Computed values

compound; theory; remark; c-axis lattice thermal conductivity at 300 K [W/(m·K)]
CdI2-type silicon disulfide; rev-vdW-DF2; doubtful: two programs disagree under rev-vdW-DF2; 2.671